DFT results

Q: What does r2SCAN give for Sm3IrO7 (Pm)?
A: The mean atomic volume is 13.6 Å^3/atom.

Task: estimate the r²SCAN+D3(BJ)-ATM result for Ca<sub>2</sub>La<sub>4</sub>In<sub>2</sub>SO (I4/mmm).
Answer: mean atomic volume 28.2 Å^3/atom

Task: estimate the optB86b-vdW result for InAsTe3 (P21/m).
Answer: mean atomic volume 29.8 Å^3/atom

Q: What does r2SCAN give for Pb2ZnPuO8 (C2/m)?
A: The mean atomic volume is 14.0 Å^3/atom.